Calculated properties

trigonal potassium magnesium aluminum bromide (KMgAlBr6) (P-31c); r2SCAN+rVV10; energy above hull 68 meV/atom; cohesive energy 3.26 eV/atom; density 3.45 g/cm³
Sc2HfN3 (P-3m1); DFT-r2SCAN; field gradient Vzz (Sc) 0.08 ×10²¹ V/m²; field gradient's asymmetry (Sc) 0.00; quadrupole coupling size (Sc) 0.449 MHz; highest NQR line (Sc) 0.096 MHz; field gradient Vzz (Hf) 0.44 ×10²¹ V/m²; field gradient's asymmetry (Hf) 0.00